{"compound": "CNS2F5", "space_group": "P-1", "method": "r2SCAN+rVV10", "electron mass (at 5° from [01−1]) [m_e]": 4.8, "electron mass (at 9° from [111]) [m_e]": 7.0, "electron mass (at 17° from a) [m_e]": 13}
{"compound": "intermetallic K₂ZnPb", "space_group": "Cmcm", "method": "r2SCAN meta-GGA", "formation energy [eV per atom]": -0.22}
{"compound": "lutetium silver molybdenum oxide (LuAgMo₂O₈)", "space_group": "P3̄m1", "system": "at a pressure of 20 GPa", "experiment": "LuAgMo2O8 (scheelite-type, I41/a) at ambient pressure: band gap 3.08 eV", "method": "HSE06 hybrid DFT", "theoretical smallest direct gap [eV]": 4.155, "hole mass (harmonic mean over directions) [m_e]": 2.961}
{"compound": "magnesium arsenide (Mg₄As₃)", "space_group": "I4̄3d", "method": "r2SCAN meta-GGA", "states at the Fermi level per eV per atom of its element (As 4s)": 0.008, "states at the Fermi level per eV per atom of its element (As 4p)": 1.77}
{"compound": "Ge13Si16P3", "space_group": "P1", "method": "r2SCAN meta-GGA", "states at the Fermi level per eV per atom of its element (Ge 4s)": 0.069, "states at the Fermi level per eV per atom of its element (Ge 4p)": 0.12, "states at the Fermi level per eV per atom of its element (Si 3p)": 0.14, "states at the Fermi level per eV per atom of its element (P 3p)": 0.17}
{"compound": "NaMnHfS3", "space_group": "P21/m", "method": "r2SCAN meta-GGA", "states at Fermi level with spin-orbit coupling [per eV per atom]": 0.18, "cohesive energy with spin-orbit coupling [eV/atom]": 4.62}
{"compound": "Sr₂ZnSi₂O₇ (strontium zinc silicate)", "space_group": "P4̄2₁m", "system": "Si_Zn", "method": "HSE06 hybrid DFT", "remark": "further charges may be stable", "transition level above valence band (+2/0) [eV]": 4.72, "transition level below conduction band (+2/0) [eV]": 1.09}
{"compound": "intermetallic Y₆Cu₂Al", "space_group": "Immm", "method": "r2SCAN meta-GGA", "elastic constant (C44) [GPa]": 31.8, "elastic constant (C55) [GPa]": 23.0, "elastic constant (C66) [GPa]": 32.5}
{"compound": "thulium sulfide (Tm₅S₇)", "space_group": "C2/m", "method": "r2SCAN meta-GGA", "density [g/cm³]": 6.82, "energy above competing phases [meV/atom]": 6, "states at Fermi level [per eV per atom]": 0.11}
{"compound": "LiTbP4O12", "space_group": "C2/c", "method": "r2SCAN meta-GGA", "formation energy [eV per atom]": -2.67}
{"compound": "CuBSe2", "space_group": "Pna21", "method": "r2SCAN meta-GGA", "static dielectric constant": 9.6}
{"compound": "MoBO₃", "space_group": "R3̄c", "system": "temperature: 300, mass of: Mo, mass: 45.0", "method": "Boltzmann equation in r2SCAN+U, with Mo's mass set to 45", "mean width of the phonons, as a share of their frequency, at 300 K by the Boltzmann equation in r2SCAN+U, with one element's mass changed [%]": 0.51, "share of the lattice thermal conductivity that is tunnelling between modes at 300 K by the Boltzmann equation in r2SCAN+U, with one element's mass changed [%]": 0.91, "share of the heat-carrying phonons' scattering that is by four-phonon collisions at 300 K by the Boltzmann equation in r2SCAN+U, with one element's mass changed [%]": 4.6, "free path beyond which half of the heat is carried at 300 K by the Boltzmann equation in r2SCAN+U, with one element's mass changed [nm]": 78.4}
{"compound": "Tl₃TeCl", "space_group": "C2/m", "method": "HSE06 hybrid DFT", "theoretical least direct gap [eV]": 1.43, "theoretical band gap with spin-orbit coupling [eV]": 1.17, "theoretical least direct gap with spin-orbit coupling [eV]": 1.21}
{"compound": "C₆H₈CdN₆O₆", "space_group": "P2₁/c", "method": "r2SCAN+rVV10", "theoretical band gap [eV]": 4.54}
{"compound": "α-Zr₂N₂S", "method": "r2SCAN with spin–orbit coupling", "remark": "The undoped crystal's own electrons and holes change the coefficient by 10 μV/K or more up to 10¹⁸ per cm³ at 900 K, and the second set's often at heavier doping and lower temperature too. Those values hang on the gap, and on giving electrons and holes the same relaxation time. r2SCAN usually makes a gap too narrow. HSE06 gives these bands a gap of 1.42 eV", "undoped conductivity over relaxation time (a, 600 K) [×10¹⁸ per Ω m s]": 0.00076, "undoped conductivity over relaxation time (a, 900 K) [×10¹⁸ per Ω m s]": 0.025, "undoped conductivity over relaxation time (c, 600 K) [×10¹⁸ per Ω m s]": 0.00060, "undoped conductivity over relaxation time (c, 900 K) [×10¹⁸ per Ω m s]": 0.019}
{"compound": "LaNbVO6", "space_group": "C2", "method": "r2SCAN+U", "gap slope with pressure [meV/GPa]": -6.3, "theoretical gap slope with log volume [eV]": 0.89, "theoretical least direct gap slope with log volume [eV]": 0.67, "log moment slope with log volume": 0.32, "hydrostatic bulk modulus [GPa]": 140}
{"compound": "scandium gold sulfide (Sc₂AuS)", "space_group": "Cmcm", "method": "r2SCAN meta-GGA", "colour CIELAB (L*)": 72, "colour CIELAB (a*)": 5, "colour CIELAB (b*)": 12, "colour CIELAB (C*)": 13}
{"compound": "La5Cu2Ge", "space_group": "I4/mcm", "method": "r2SCAN meta-GGA", "resistivity times mean free path along worst axis [×10⁻¹⁶ Ω m²]": 25.2, "spin polarisation of current [%]": 7}
{"compound": "Fe3SnGe2", "space_group": "P6/mmm", "method": "r2SCAN meta-GGA", "bulk modulus [GPa]": 116}
{"compound": "half-Heusler lithium zinc arsenide", "system": "electrons", "method": "r2SCAN with spin–orbit coupling", "highest power factor over relaxation time (300 K) [×10¹⁰ W/(m K² s)]": 6.6, "highest power factor over relaxation time (600 K) [×10¹⁰ W/(m K² s)]": 22, "highest power factor over relaxation time (900 K) [×10¹⁰ W/(m K² s)]": 53}
{"compound": "intermetallic Pt₄Cu₁₅Au", "space_group": "P4/mmm", "method": "r2SCAN meta-GGA", "volume [Å³ per atom]": 12.6}
{"compound": "barium yttrium oxide (Ba₂Y₂O₅)", "space_group": "C2/m", "method": "r2SCAN meta-GGA", "volume [Å³ per atom]": 17.4}
{"compound": "C22H27CoO6Ti", "space_group": "P1", "method": "r2SCAN+rVV10", "electron density of states mass [m_e]": 15, "effective density of conduction states at 300 K [per cm³]": 1.4e+21, "distance to the next conduction band [eV]": 0.66, "hole density of states mass [m_e]": 27, "effective density of valence states at 300 K [per cm³]": 3.5e+21, "distance to the next valence band [eV]": 0.02}
{"compound": "intermetallic Fe₄Ni₅", "space_group": "Immm", "method": "r2SCAN with spin–orbit coupling", "spin magnetisation [T]": 1.74}